DFT results

formula; space group; method; result
Mn2B; I4/mcm; PET-MAD-S 1.6 (machine-learned potential); conventional cell volume (12 atoms) 103.8 Å³
β-Zn2V2O7; -; PBEsol; volume of the unit cell (Z = 2) 263.8 Å³
WAu6Sn; P4/mmm; PBEsol; conventional cell volume (Z = 1) 140.7 Å³
Gd2Mo3O12; P-421m; r2SCAN; "volume of the unit cell 590.2 Å³; number of atoms in the cell 34"
InGaSbAs; P3m1; r2SCAN+rVV10; "unit-cell volume 113.2 Å³; number of atoms in the cell 4; volume per atom 28.29 Å³"
AsSb3Se2Te4; R3m; LDA; "unit cell volume (hexagonal axes) 842.1 Å³; number of formula units Z 3"
Mg3AgIn; Pm-3m; r2SCAN; "unit-cell volume 316.2 Å³; number of formula units Z 3"
Zn5S4Te; I-4; MACE-MPA-0 (machine-learned potential); "unit-cell volume 436.8 Å³; number of atoms in the cell 20; volume per atom 21.84 Å³"
GeS2; P42/nmc; r2SCAN+D3(BJ); volume of the unit cell (6 atoms) 132.5 Å³
CsCl-type YCu; -; r2SCANh; "cell volume V 41.72 Å³; number of formula units Z 1; volume per atom 20.86 Å³"
C10H12N2; Cc; SCAN+rVV10; "unit cell volume 798.3 Å³; number of atoms in the cell 96"
Rb2RuCl5Br; I4mm; PBEsol; unit cell volume (18 atoms) 487.6 Å³
BaPbTi2O6; Pmm2; r2SCAN; "volume of the conventional unit cell 129.9 Å³; number of atoms in the cell 10"
Ag2CdVS2Te2; Fmm2; HSE06; "unit cell volume 869.5 Å³; number of formula units Z 4"
La5Sn3S; P63/mcm; r2SCAN; "unit-cell volume 568.3 Å³; number of formula units Z 2; volume per atom 31.57 Å³"
Sr2IrCuC; P4/mmm; r2SCAN; "unit-cell volume 114.3 Å³; number of formula units Z 1"
BaSr3O4; P63/mmc; rigid-ion Morse (force field); "volume of the conventional unit cell 290.9 Å³; number of atoms in the cell 16"
Tl3AsS4 fangite; -; r2SCAN; "unit cell volume 913.3 Å³; number of formula units Z 4"
Fe3NiSi; C2/m; r2SCAN; "conventional cell volume 225.2 Å³; number of formula units Z 4"
YHf2Os3; P4/mmm; r2SCAN; "unit-cell volume (Z = 1) 107.3 Å³; volume per atom 17.88 Å³"
LaMg4Ni2; P42/mnm; r2SCAN; conventional cell volume (14 atoms) 280.3 Å³
NiO; P63/mmc; r2SCAN+U; cell volume (Z = 8) 146.7 Å³
double perovskite Ba2NiMoO6; Fm-3m; SevenNet-0 (machine-learned potential); "unit cell volume (40 atoms) 546.4 Å³; volume per atom 13.66 Å³"
Hg7S6Se; Imm2; PBEsol; unit cell volume (Z = 2) 727.8 Å³
YBi3Mo4N12; C2; vdW-DF3-opt2; unit cell volume (40 atoms) 623.2 Å³
SrMgZn3O5; Cm; MACE-MPA-0 (machine-learned potential); "unit cell volume 237.0 Å³; number of formula units Z 2"
WC-type VN; P-6m2; GFN1-xTB (tight binding); "cell volume V 15.58 Å³; number of formula units Z 1"
AcIr3B2; C2/m; r2SCAN; "cell volume V 391.4 Å³; number of atoms in the cell 24; volume per atom 16.31 Å³"
V3Ta5; P4/mmm; HSE06; "volume of the conventional unit cell 130.4 Å³; number of formula units Z 1"
Ge2ZrTiO6; Pmm2; SevenNet-l3i5 (machine-learned potential); unit cell volume (10 atoms) 137.3 Å³
MgSiO3; C2/c; r2SCAN; cell volume V (Z = 12) 691.8 Å³
GeW6O14; P3; r2SCAN+U; volume of the unit cell (Z = 3) 672.8 Å³